DFT results

DFT (r2SCAN) gives monoclinic Bi2GaO5 (001) (space group C2/c, No. 15) (Bi-terminated, with O beneath) a surface energy of 0.54 J/m2.
r2SCAN+U predicts that cubic InVF3 (space group Pm-3m, No. 221) has a gap slope with pressure of -23.1 meV/GPa, a computed gap slope with log volume of 1.83 eV, a computed least direct gap slope with log volume of 1.83 eV, a log moment slope with log volume of 0.09 and a hydrostatic bulk modulus of 79.3 GPa.